First-principles data

1. Ti-Cu-Ag-Al compound TiCuAg3Al [Amm2, #38]: EAM (force field) unit cell volume (Z = 2) 201.6 Å³, volume per atom 16.80 Å³
2. Ti4MoS5Se5 [P3m1, #156]: rVV10 unit cell volume 310.6 Å³, number of atoms in the cell 15
3. SnGe (tin germanide) [P6_3mc, #186]: PW91 unit cell volume 118.9 Å³, number of formula units Z 2, volume per atom 29.71 Å³
4. ScBiO3 (scandium bismuth oxide) [Cm, #8]: SevenNet-l3i5 (machine-learned potential) unit cell volume (Z = 4) 287.4 Å³